Simulation summary

Q: What does SCAN give for antifluorite sodium oxide?
A: The cell volume V is 164.9 Å³, the number of atoms in the cell is 12 and the volume per atom is 13.74 Å³.

Task: estimate the r²SCAN+SOC result for Sr2CdAgIn2 (space group Cm).
Answer: cell volume V 340.4 Å³ and number of formula units Z 2

Task: estimate the optB88-vdW result for orthorhombic Ni2 Ti1 Zn1 (space group Pmmm, orthorhombic).
Answer: cell volume V (4 atoms) 50.39 Å³

Q: What does Stillinger-Weber (force field) give for HgZnTe2 (space group P3m1)?
A: The cell volume V (4 atoms) is 123.5 Å³ and the volume per atom is 30.88 Å³.